Simulation summary

1. tetragonal cobalt gallium germanide (Co4Ga3Ge) (P4/mmm), +1% [110] uniaxial strain: PBEsol+DMFT largest long-lived d-shell local moment in the paramagnetic state 0.309 Bohr magnetons, maximum instantaneous local moment of a d shell 1.382 Bohr magnetons, mass enhancement factor 1.576
2. AgFeIr2 (Fm-3m): PBEsol+DMFT largest long-lived d-shell local moment in the paramagnetic state 2.698 Bohr magnetons, maximum instantaneous local moment of a d shell 2.902 Bohr magnetons
3. PdCo2Pt5Ni2 (P2/m), +2% uniaxial strain along [100], other dimensions held: PBEsol+DMFT largest long-lived d-shell local moment in the paramagnetic state 1.523 Bohr magnetons, maximum instantaneous local moment of a d shell 1.902 Bohr magnetons, mass enhancement factor 2.605
4. cubic Ta-Mo compound TaMo (Fd-3m): PBEsol+DMFT largest long-lived d-shell local moment in the paramagnetic state 0.064 Bohr magnetons, maximum instantaneous local moment of a d shell 1.749 Bohr magnetons, mass enhancement factor 1.039